Calculated properties

We ran r²SCAN+rVV10 on BeZn3O4 in No. 215 and found that its volume of the unit cell is 82.32 Å³ and its number of atoms in the cell is 8.
We ran DFT (LDA) on InTlCu2Se4 in No. 82 and found that its cell volume is 379.8 Å³ and its number of atoms in the cell is 16.
When La2OSeF2 in No. 176 is calculated with DFT (r2SCAN), the unit cell volume (Z = 6) is 686.2 Å³.
When FeIr2Co in P4/mmm is calculated with DFT-PBEsol, the cell volume V is 49.29 Å³, the number of atoms in the cell is 4 and the volume per atom is 12.32 Å³.
When Hf3TaSb4 in R3 is calculated with HISS, the volume of the conventional unit cell (hexagonal axes, Z = 3) is 506.6 Å³.
We ran SevenNet-l3i5 (machine-learned potential) on RuSrSe3 in No. 221 and found that its volume of the conventional unit cell is 127.9 Å³ and its number of formula units Z is 1.
When ReFePd in P3m1 is calculated with WC (remark: not the ground state; doubtful), the conventional cell volume is 39.87 Å³, the number of atoms in the cell is 3 and the volume per atom is 13.29 Å³.
When Al3InSb3As in No. 1 is calculated with PET-OMat-S (machine-learned potential), the cell volume V is 478.4 Å³ and the number of formula units Z is 2.
When GaCs3O3 in No. 12 is calculated with r²SCAN+U, the unit cell volume (28 atoms) is 653.8 Å³.
When Pd6YLa in No. 123 is calculated with DFT (r2SCAN), the volume of the conventional unit cell (8 atoms) is 142.7 Å³ and the volume per atom is 17.84 Å³.
When Bi2Te2S in No. 160 is calculated with r²SCAN+rVV10, the unit-cell volume (hexagonal axes) is 475.7 Å³ and the number of atoms in the cell is 15.
When Ti3P2S3 in P-62m is calculated with DFT-PBE, the cell volume V (Z = 1) is 135.5 Å³ and the volume per atom is 16.94 Å³.